| Crystal | Functional | Remark | Result |
|---|---|---|---|
| tetragonal SnF4(001) on top of tetragonal YPO4(110) | r2SCAN+rVV10 | - | work of separation 0.60 J/m²; shortest distance across 2.04 Å; interface dipole 1.51 eV |
| cubic TaC(100) on top of Chevrel-phase Mo3Te4(10-11) | r2SCAN+rVV10 | - | work of separation 1.03 J/m²; shortest distance across 2.74 Å; contact potential -1.44 eV |
| cubic CoSi2(110) on top of hexagonal MgB2(10-11) | r2SCAN+rVV10 | - | work of separation 2.86 J/m²; shortest distance across 2.11 Å; contact potential 1.38 eV |
| cubic CoSi(100) on top of zircon-type GdVO4(110) | r2SCAN+rVV10 | this method failed a lab check: work of separation | work of separation 1.07 J/m² |
| fcc Ag(110) on top of triclinic In4Sn3O12(001) | r2SCAN+rVV10 | this method failed a lab check: work of separation | work of separation 1.23 J/m² |
| R-3m Sr2NBr(0001) on Fm-3m TbN(100) | r2SCAN+rVV10 | - | work of separation 0.32 J/m²; shortest distance across 3.06 Å; interface dipole 0.07 eV |
| Ca-terminated CaZrO3(010)–Cr(110) interface | r2SCAN+rVV10 | this method failed a lab check: a work of adhesion's change between two substrates | work of separation 1.33 J/m²; work of adhesion (at most twice the metal's surface energy) 1.33 J/m²; contact angle 125 degrees |
| orthorhombic La2TiO5(001) on top of orthorhombic GeSe(001) | r2SCAN+rVV10 | - | work of separation 1.19 J/m²; shortest distance across 1.78 Å; interface dipole -2.42 eV |
| cubic NbC(100) on top of orthorhombic Ba2ZnBi2(010) | r2SCAN+rVV10 | this method failed a lab check: work of separation | work of separation 0.85 J/m² |
| Pb(001) on InTaO4(010) (wolframite structure) | r2SCAN+rVV10 | this method failed a lab check: a work of adhesion's change between two substrates | work of separation 0.64 J/m²; work of adhesion (at most twice the metal's surface energy) 0.64 J/m²; contact angle 68 degrees |
| orthorhombic Sc2Se3(001) on top of orthorhombic TlI(001) | r2SCAN+rVV10 | - | work of separation 0.54 J/m²; shortest distance across 2.95 Å; interface dipole 0.60 eV |
| Cmc21 Ge2ON2(110) on Cmce BaSiN2(010) | r2SCAN+rVV10 | - | work of separation 0.94 J/m²; shortest distance across 1.87 Å; interface dipole 2.20 eV |
| cubic GaSb(110) on top of β-Ba2TiO4(10-1) | r2SCAN+rVV10 | - | work of separation 0.892 J/m²; shortest distance across 1.88 Å; interface dipole 2.06 eV |
| MAX-phase V2GaC(0001) on top of rhombohedral Al4C3(0001) | r2SCAN+rVV10 | this method failed a lab check: work of separation | work of separation 2.08 J/m² |
| orthorhombic Sr2Sn(001) on top of cubic GaP(100) | r2SCAN+rVV10 | - | work of separation 1.24 J/m²; shortest distance across 2.57 Å; interface dipole -1.62 eV |
| cubic ZrIr3(100) on top of tetragonal Ni3P(110) | r2SCAN+rVV10 | - | work of separation 3.96 J/m²; shortest distance across 2.30 Å; contact potential -0.18 eV |